First-principles data

r²SCAN+rVV10 predicts that PtC10N2H8Cl4 in P-1 has an energy of formation of -0.15 eV per atom.
r2SCAN gives trigonal InLaO₆Te in P312 an energy of formation of -2.15 eV per atom.
r2SCAN predicts that Ca2Pt4Ga3Bi in P-4m2 has an energy of formation of -0.81 eV per atom.
r2SCAN gives InGa in Pmmn an energy of formation of 0.09 eV per atom.
PET-OMat-S (machine-learned potential) gives orthorhombic AuIn₆Pd₃Pt₂ in Immm an energy of formation of -0.41 eV per atom.
LDA gives rhombohedral Cd₂STe₄Zn₃ in R3m (remark: doubtful: it includes the strain energy of another functional's geometry) an energy of formation of -0.28 eV per atom.
RPA@r²SCAN predicts that orthorhombic MoReSe₄ in Cmmm has an energy of formation of -0.10 eV per atom.
r2SCAN predicts that La3AlSi2 in Pnma has an energy of formation of -0.69 eV per atom.
r2SCAN gives tetragonal GeInMg₂Rh₄ in P4/mmm an energy of formation of -0.65 eV per atom.
PBEsol gives tetragonal MoSe₄Sn in I4₁md an energy of formation of -0.21 eV per atom.
r2SCAN predicts that orthorhombic Ga₅Mg₃Zn₆ in Pmmn has an energy of formation of -0.07 eV per atom.
MACE-MPA-0 (machine-learned potential) gives monoclinic Cu₃Ni₈ in C2/m an energy of formation of 0.03 eV per atom.
r²SCAN+rVV10 predicts that KNaSe3 in Cmc21 has an energy of formation of -0.86 eV per atom.
r2SCAN gives tetragonal AlGa₄Zn₄ in I4/mmm an energy of formation of 0.10 eV per atom.
r2SCAN gives orthorhombic Ag₂GaSr in Pnma an energy of formation of -0.30 eV per atom.
WC predicts that triclinic AsBiO₈Ta₂ in P-1 (remark: doubtful: it includes the strain energy of another functional's geometry) has an energy of formation of -2.25 eV per atom.
r²SCAN+rVV10 predicts that Ga4SnSb2Te in I-42m has an energy of formation of -0.18 eV per atom.
r2SCAN predicts that tetragonal CaIrP in I4₁md has an energy of formation of -1.07 eV per atom.
r²SCAN+rVV10 gives orthorhombic HgI₃Li in Cmc2₁ an energy of formation of -0.74 eV per atom.
PBEsol predicts that tetragonal Al₂BLa₂Ru₂ in I4/mmm has an energy of formation of -0.51 eV per atom.
r²SCAN-L gives tetragonal La₃MnSb in P4mm an energy of formation of -0.45 eV per atom.
r²SCAN+rVV10 gives Ba2Sr3P3H in Cm an energy of formation of -1.20 eV per atom.
MACE-MPA-0 (machine-learned potential) gives hexagonal AlMgY in P6₃/mmc an energy of formation of -0.30 eV per atom.
r2SCAN gives orthorhombic Al₅S₄Se in Immm an energy of formation of -0.53 eV per atom.